rev-vdW-DF2 run on Pb4SiC5 (space group R3m) finished: cell volume per atom = 17.9 Å³ per atom
r2SCAN meta-GGA run on FeCo15Ni4 (space group P4/mmm, no. 123) finished: plasma frequency ωp = 6.51 eV, rms Fermi velocity ⟨v_F²⟩^(1/2) = 4.57 ×10⁵ m/s, bulk resistivity × electron mean free path = 7.86 ×10⁻¹⁶ Ω m², minimum unscreened plasma frequency = 6.37 eV, max. plasma freq. = 6.59 eV, best-axis ρλ = 7.24 ×10⁻¹⁶ Ω m²
r2SCAN meta-GGA run on YCuZnP2 (space group P3m1) finished: NN Cu–P separation = 2.38 Å, NN Zn–P separation = 2.40 Å, NN Y–P separation = 2.78 Å
GGA-PBEsol run on BaScF5 (space group P4/mmm) finished: C33 = 154.9 GPa, C44 = 21.35 GPa, Voigt-Reuss-Hill Poisson ratio ν_VRH = 0.322, polycrystalline longitudinal elastic wave velocity vl = 5.541 km s⁻¹, isotropic aggregate VS = 2.838 km s⁻¹, Debye characteristic temperature from elastic data = 405.8 K
LAK run on MgLaNO (space group P4/mmm, no. 123) finished: cell volume per atom = 15.7 Å³ per atom
r2SCAN+rVV10 run on magnesium oxide (100) deposited on SrTiN2(001) finished: interfacial work of separation = 0.605 J m⁻², minimum interfacial distance = 2.47 Å, dipole potential step across the interface = 0.806 eV
r2SCAN with HSE06 band edges run on BiCoSe (space group P2_13, no. 198), bromine substitutional on selenium finished: transition level ε(+/0) measured from the VBM = 0.79 eV, donor ionization energy (+/0) = 0.03 eV
r2SCAN meta-GGA run on Sr4AgTi3O12 (space group Im-3m, no. 229) finished: bulk modulus B = 172 GPa